DFT results

formula & symmetry & method & result \\
\hline
cubic YScF$_6$ & Fm-3m, no. 225 & r²SCAN & conventional cell volume (Z = 4) 589.4 Å³; volume per atom 18.42 Å³ \\
hexagonal CaPdO$_3$ & P6$_3$/mmc, no. 194 & r²SCAN & conventional cell volume (Z = 2) 126.5 Å³; volume per atom 12.65 Å³ \\
monoclinic KAg$_3$Se$_2$ & C2/m, no. 12 & r²SCAN & conventional cell volume 580.1 Å³; number of formula units Z 4 \\
cubic Fe$_4$N & P-43m, no. 215 & GGA-PBE & conventional cell volume 57.13 Å³; number of formula units Z 1 \\
orthorhombic Ni$_4$Ru$_3$Al & Pmmm, no. 47 & r²SCAN & conventional cell volume 96.11 Å³; number of atoms in the cell 8; volume per atom 12.01 Å³ \\
rhombohedral CdZnTe$_2$ & R3m, no. 160 & PET-OMat-S (machine-learned potential) & conventional cell volume (hexagonal axes) 394.7 Å³; number of formula units Z 3; volume per atom 32.89 Å³ \\
tetragonal IrCu$_2$Zn & I4/mmm, no. 139 & LAK & conventional cell volume 106.9 Å³; number of atoms in the cell 8; volume per atom 13.36 Å³ \\
triclinic Cu$_2$CdGeSe$_2$Te$_2$ & P1, no. 1 & PET-MAD-S 1.6+D3(BJ) (machine-learned potential) & conventional cell volume (8 atoms) 202.4 Å³ \\
tetragonal Cs$_4$Mg$_3$F$_{10}$ & I4/mmm, no. 139 & r2SCAN+rVV10 & conventional cell volume 541.3 Å³; number of formula units Z 2 \\
MgNbZnNi & F-43m & rMS-RPBEl & conventional cell volume 240.3 Å³; number of atoms in the cell 16 \\
trigonal CdZn$_5$Te$_6$ & P3m1, no. 156 & PET-OMAD-S (machine-learned potential) & conventional cell volume (Z = 1) 348.2 Å³ \\
CdZnP4 & Pc & r²SCAN & conventional cell volume 257.3 Å³; number of atoms in the cell 12 \\
cubic NdPaO$_4$ & Fd-3m, no. 227 & r²SCAN & conventional cell volume (96 atoms) 1320 Å³; volume per atom 13.75 Å³ \\
hexagonal WMoS$_2$Te$_2$ & P-6m2, no. 187 & rev-vdW-DF2 & conventional cell volume 127.8 Å³; number of formula units Z 1; volume per atom 21.31 Å³ \\
SrS2 & I4/mcm & HSE12 & conventional cell volume (Z = 4) 286.4 Å³ \\
Ag3Mo2O8 & Cmce & r²SCAN & conventional cell volume 774.3 Å³; number of atoms in the cell 52; volume per atom 14.89 Å³ \\
β-InCl & Cmcm & r²SCAN & conventional cell volume 236.0 Å³; number of atoms in the cell 8 \\
tetragonal Ba$_2$IrZnN & P4/mmm, no. 123 & SevenNet-l3i5 (machine-learned potential) & conventional cell volume 126.4 Å³; number of formula units Z 1 \\
O3-NaTiO$_2$ & - & r²SCAN & conventional cell volume (hexagonal axes) 127.4 Å³; number of formula units Z 3 \\
α-LaB$_3$O$_6$ & - & r2SCAN+rVV10 & conventional cell volume (Z = 4) 417.2 Å³ \\
WAl3 & I4/mmm & mBEEF & conventional cell volume 117.8 Å³; number of formula units Z 2; volume per atom 14.72 Å³ \\
orthorhombic CSi$_2$ & Imma, no. 74 & GGA-PBEsol & conventional cell volume (12 atoms) 145.3 Å³ \\
orthorhombic WMoN$_2$ & Imm2, no. 44 & r²SCAN & conventional cell volume 161.5 Å³; number of formula units Z 4 \\
rhombohedral Ni$_5$Cu$_3$ & R-3m, no. 166 & r²SCAN & conventional cell volume (hexagonal axes, 24 atoms) 259.0 Å³ \\